iron cobalt boride Fe4CoB3 (Cmcm) by r2SCAN meta-GGA -> largest atomic moment 2.96 μB, magnetisation 1.73 T, size of the spin polarisation at Fermi level 45 %, lead of parallel spins over the best other order 10 meV per magnetic atom